| Compound | Symmetry | Theory | Mn²⁺ luminescence energy from r2SCAN+U [eV] |
|---|---|---|---|
| Y<sub>3</sub>Mg<sub>2</sub>AlSi<sub>2</sub>O<sub>12</sub> garnet | I4<sub>1</sub>/acd, #142 | r2SCAN+U, scaled to measurement | 1.72 |
| orthorhombic Ca<sub>2</sub>LaMg<sub>2</sub>Ge<sub>2</sub>O<sub>8</sub>(AsO<sub>4</sub>) | Ibca, #73 | r2SCAN+U, scaled to measurement | 1.53 |
| insoluble anhydrite (CaSO<sub>4</sub>) | - | r2SCAN+U, scaled to measurement | 2.56 |
| monoclinic CaCd(AsO<sub>4</sub>)(OH) | C2/c, #15 | r2SCAN+U, scaled to measurement | 1.94 |